First-principles data

* Mg2SnMoSe6 (space group R-3m): r2SCAN+rVV10 (remark: the magnetic order is undecided) total spin moment 1.9 μB/formula unit
* Zr2Ga3 (space group Fdd2): r²SCAN total spin moment 0.00 μB/formula unit
* YPdRuO5 (space group Pnnm): r²SCAN total spin moment 0.00 μB/formula unit
* MgMnO3 (space group R3c): HSE06 total spin moment 3.0 μB/formula unit
* CuAl2SbTe2 (space group I-4m2): r²SCAN total spin moment 0.00 μB/formula unit
* Fe4SnSe3S2 (space group P21/m): r2SCAN+rVV10 total spin moment 0.00 μB/formula unit
* cuprous chromite (CuCrO2) (space group R-3m): vdW-DF2 (remark: in its own antiferromagnetic order) total spin moment 0.00 μB/formula unit
* LiGeSbTe3 (space group P3m1): r2SCAN+rVV10 total spin moment 0.00 μB/formula unit
* ZrIrP (space group Pnma): PBE total spin moment 0.00 μB/formula unit
* Mn2Al (space group I4/mmm): r2SCAN+rVV10 total spin moment 0.00 μB/formula unit
* La2YMn4Sn4 (space group Immm): PBEsol (remark: not the ground state) total spin moment 13.86 μB/formula unit
* Li3MgPt2H12 (space group P-4m2): r²SCAN total spin moment 0.00 μB/formula unit
* Th2PtGe2 (space group P-4m2): r²SCAN total spin moment 0.00 μB/formula unit
* Fe2Co (space group Fmmm): PBE (remark: another spin order may be lower) total spin moment 6.83 μB/formula unit
* AgCoF6 (space group P-1): r2SCAN+U+rVV10 total spin moment 0.00 μB/formula unit
* Ba3Sr9Bi4I6Br6 (space group P4/mmm): HSE06 total spin moment 0.00 μB/formula unit